First-principles data

- HfSn<sub>2</sub>S<sub>6</sub> [C2/m]: rev-vdW-DF2 unit cell volume 412.0 Å³, number of atoms in the cell 18, volume per atom 22.89 Å³